CaSr4Cl10 (Immm, No. 71) | HSE06 hybrid DFT | magnetic moment 0.00 μB/formula unit
Th4ScO4S5 (I4/mmm, No. 139) | r²SCAN+rVV10 | total magnetic moment per formula unit 0.00 μB
AuCu3-type Pb3U (Pm-3m, No. 221) | mBEEF | net moment per formula unit 0.00 μB
cesium bismuthide (Fm-3m, No. 225) | r²SCAN+rVV10 | net magnetic moment 0.00 μB per formula unit